DFT results

Sc₅HfP₆ (C2/m, No. 12) | r²SCAN | Sc 3d PDOS at EF (states/eV/Sc atom) 0.23 | Hf 5d PDOS at EF (states/eV/Hf atom) 0.31 | P 3p PDOS at EF (states/eV/P atom) 0.065
NiPt2Sn6 (P-3m1) | r²SCAN | average volume per atom 21.8 A^3/atom
Na₄Pt₃TiO₈ (C2/m, No. 12), Ti vacancy (VTi), growth conditions giving the lowest defect formation energy | r2SCAN with HSE06 band edges | defect formation energy ΔHD,q (q = -3, EF = EV) 6.18 eV | defect formation energy ΔHD,q (q = -4, EF = EV) 8.02 eV
CsCaAsI6 (P312) | r2SCAN+rVV10 | energy above hull (E_hull) 86 meV atom⁻¹ | E_coh 2.69 eV/atom | mass density 3.88 g/cm³ | formation energy E_f calculated with spin–orbit coupling (SOC) -1.036 eV/atom
Ba₂SrCaBi₂Br₂ (R3m, No. 160) | r2SCAN+D4 | static relative permittivity 10.5
CsNa₂Cl₃·2H₂O (C2/c, No. 15), valence-band holes | r2SCAN + SOC | thermopower at 300 K for a doping level of 1e+18 cm⁻³ 745 μV K⁻¹ | thermopower at 300 K for a doping level of 1e+19 cm⁻³ 546 μV K⁻¹ | thermopower at 300 K for a doping level of 1e+20 cm⁻³ 347 μV K⁻¹ | thermopower at 300 K for a doping level of 1e+21 cm⁻³ 138 μV K⁻¹
La₃RhAl (C2/m, No. 12) | r²SCAN | Bader partial charge averaged over La sites 0.98 e | Bader partial charge averaged over Rh sites -1.61 e | Bader partial charge averaged over Al sites -1.34 e
Y₄CSe₃ (I4/mmm, No. 139) | r²SCAN | mean Y Bader volume 15.7 Å³ | mean C Bader volume 24.4 Å³ | mean Se Bader volume 30.7 Å³
Ba₂HfSe₄ (P2₁/m, No. 11) | r2SCAN+rVV10 | modulus of rigidity 10.6 GPa | E-modulus 28.5 GPa | Poisson ratio (ν) 0.34 | mass density 5.54 g/cm³ | B 28.9 GPa | universal elastic anisotropy index 6.5
Pnma Pd₃B(001)/Fm-3m CaS(100) | r2SCAN+rVV10 | minimum distance across the interface d_min 1.94 Å | interface dipole potential step ΔV 1.85 eV
Ge(100) covered by Zr₃Ir | r2SCAN with HSE06 band edges (remark: this method failed its lab check) | n-type SBH 0.33 eV | p-type SBH 0.32 eV
ScMoV₄ (F-43m, No. 216) | r²SCAN | softest optical mode frequency at q = 0 (negative if unstable) 85.51 cm⁻¹